Calculated properties

With DFT-r2SCAN, we obtain for monoclinic Ag2Pd3Y2 (C2/m) a spectral reflectance R(λ) at 450 nm of 40 %, a spectral reflectance R(λ) at 550 nm of 42 %, a spectral reflectance R(λ) at 633 nm of 47 % and a spectral reflectance R(λ) at 650 nm of 47 %.
With DFT-r2SCAN, we obtain for tetragonal Pd3RhSr2Ge4 (P-4m2) a spectral reflectance R(λ) at 450 nm of 48 %, a spectral reflectance R(λ) at 550 nm of 60 %, a spectral reflectance R(λ) at 633 nm of 65 % and a spectral reflectance R(λ) at 650 nm of 66 %.
Calculations on tetragonal FeNb4P (P4/mcc) with DFT-r2SCAN yield a spectral reflectance R(λ) at 450 nm of 58 %, a spectral reflectance R(λ) at 550 nm of 60 %, a spectral reflectance R(λ) at 633 nm of 59 % and a spectral reflectance R(λ) at 650 nm of 59 %.
With DFT-r2SCAN, we obtain for V6CrSi (Pm-3) a spectral reflectance R(λ) at 450 nm of 57 %, a spectral reflectance R(λ) at 550 nm of 63 %, a spectral reflectance R(λ) at 633 nm of 62 % and a spectral reflectance R(λ) at 650 nm of 63 %.
Calculations on tetragonal Al4Cu8La (I4/mmm) with DFT-r2SCAN yield a spectral reflectance R(λ) at 450 nm of 57 %, a spectral reflectance R(λ) at 550 nm of 56 %, a spectral reflectance R(λ) at 633 nm of 62 % and a spectral reflectance R(λ) at 650 nm of 64 %.
With DFT-r2SCAN, we obtain for tetragonal GaIrRhHf (I-4m2) a spectral reflectance R(λ) at 450 nm of 46 %, a spectral reflectance R(λ) at 550 nm of 46 %, a spectral reflectance R(λ) at 633 nm of 51 % and a spectral reflectance R(λ) at 650 nm of 53 %.
With DFT-r2SCAN, we obtain for TaNbMn2 (P4/mmm) a spectral reflectance R(λ) at 450 nm of 62 %, a spectral reflectance R(λ) at 550 nm of 63 %, a spectral reflectance R(λ) at 633 nm of 60 % and a spectral reflectance R(λ) at 650 nm of 60 %.
With DFT-r2SCAN, we obtain for tetragonal In3ZnBa (I-4m2) a spectral reflectance R(λ) at 450 nm of 60 %, a spectral reflectance R(λ) at 550 nm of 58 %, a spectral reflectance R(λ) at 633 nm of 57 % and a spectral reflectance R(λ) at 650 nm of 58 %.
Calculations on SrMgGe2 (Pnma) with DFT-r2SCAN yield a spectral reflectance R(λ) at 450 nm of 50 %, a spectral reflectance R(λ) at 550 nm of 42 %, a spectral reflectance R(λ) at 633 nm of 42 % and a spectral reflectance R(λ) at 650 nm of 43 %.
With r²SCAN+rVV10, we obtain for La2PtTe (P63/mmc) a spectral reflectance R(λ) at 450 nm of 33 %, a spectral reflectance R(λ) at 550 nm of 24 %, a spectral reflectance R(λ) at 633 nm of 29 % and a spectral reflectance R(λ) at 650 nm of 29 %.
With DFT-r2SCAN, we obtain for tetragonal InPt7As2 (I4/mmm) a spectral reflectance R(λ) at 450 nm of 56 %, a spectral reflectance R(λ) at 550 nm of 59 %, a spectral reflectance R(λ) at 633 nm of 61 % and a spectral reflectance R(λ) at 650 nm of 62 %.
With r²SCAN+rVV10, we obtain for orthorhombic BiSn2Ba (Cmcm) a spectral reflectance R(λ) at 450 nm of 54 %, a spectral reflectance R(λ) at 550 nm of 55 %, a spectral reflectance R(λ) at 633 nm of 55 % and a spectral reflectance R(λ) at 650 nm of 54 %.